Simulation summary

When CuIn (space group Pnma) is calculated with r²SCAN, the net magnetic moment is 0.00 μB per formula unit.
When rhombohedral HgMo6Se8 (space group R-3) is calculated with r²SCAN (remark: the magnetic order is undecided), the net magnetic moment is 1.71 μB per formula unit.